At the r²SCAN+rVV10 level, RuZrI6 (#157) (300 K) shows a lattice thermal conductivity κ_L in the a direction of 0.51 W m-1 K-1, a κ_ph ∥ b of 0.51 W m-1 K-1 and a κ_lat (c axis) of 3.3 W m-1 K-1. At the r²SCAN+U level, Mn2Mg3O8 (#64) (600 K) shows a κ_ph of 4.5 W m-1 K-1, a phonon thermal conductivity of the isotopically pure crystal of 4.5 W m-1 K-1, a lattice thermal conductivity at a grain size of 100 nm of 3.6 W m-1 K-1, a lattice thermal diffusivity of 1.3 mm²/s, a C_V of 3.50 MJ/(m³ K) and a heat-capacity-weighted anharmonic phonon linewidth as a percentage of frequency of 3.8. According to r2SCAN, AlCa3N3 (#64) (600 K) has a κ_ph of 2.5 W m-1 K-1, a phonon thermal conductivity of the isotopically pure crystal of 2.5 W m-1 K-1, a lattice thermal conductivity at a grain size of 100 nm of 2.2 W m-1 K-1, a lattice thermal diffusivity of 0.93 mm²/s, a C_V of 2.73 MJ/(m³ K) and a heat-capacity-weighted anharmonic phonon linewidth as a percentage of frequency of 5.5. According to r2SCAN, AlCuSiSe4 (#82) (300 K) has a κ_ph of 6.0 W m-1 K-1, a phonon thermal conductivity of the isotopically pure crystal of 6.1 W m-1 K-1, a lattice thermal conductivity at a grain size of 100 nm of 2.8 W m-1 K-1, a lattice thermal diffusivity of 3.8 mm²/s, a C_V of 1.61 MJ/(m³ K) and a heat-capacity-weighted anharmonic phonon linewidth as a percentage of frequency of 1.4. At the r²SCAN+rVV10 level, Ga2Mn2Se5 (#164) (300 K) shows a κ_ph of 2.9 W m-1 K-1, a phonon thermal conductivity of the isotopically pure crystal of 3.0 W m-1 K-1, a lattice thermal conductivity at a grain size of 100 nm of 2.1 W m-1 K-1, a lattice thermal diffusivity of 1.7 mm²/s, a C_V of 1.72 MJ/(m³ K) and a heat-capacity-weighted anharmonic phonon linewidth as a percentage of frequency of 3.3. At the r²SCAN+rVV10 level, CeKSiS4 (#4) (300 K) shows a κ_ph of 0.87 W m-1 K-1, a phonon thermal conductivity of the isotopically pure crystal of 0.89 W m-1 K-1, a lattice thermal conductivity at a grain size of 100 nm of 0.72 W m-1 K-1, a lattice thermal diffusivity of 0.60 mm²/s, a C_V of 1.46 MJ/(m³ K) and a heat-capacity-weighted anharmonic phonon linewidth as a percentage of frequency of 3.4. At the r²SCAN+rVV10 level, Ca3Sr3As4P2 (#189) (600 K) shows a lattice thermal conductivity κ_L in the a direction of 1.7 W m-1 K-1, a κ_ph ∥ b of 1.7 W m-1 K-1 and a κ_lat (c axis) of 1.8 W m-1 K-1. According to r2SCAN, tetragonal YOCl (P4/nmm) (at 600 K) has a κ_ph of 2.7 W m-1 K-1, a phonon thermal conductivity of the isotopically pure crystal of 2.7 W m-1 K-1, a lattice thermal conductivity at a grain size of 100 nm of 2.4 W m-1 K-1, a lattice thermal diffusivity of 1.1 mm²/s, a C_V of 2.35 MJ/(m³ K) and a heat-capacity-weighted anharmonic phonon linewidth as a percentage of frequency of 5.6.